First-principles data

tetragonal Hf₂NbRh (space group P4/mmm) | r2SCAN | dNN(Hf–Rh): 2.83 Å | dNN(Hf–Nb): 2.95 Å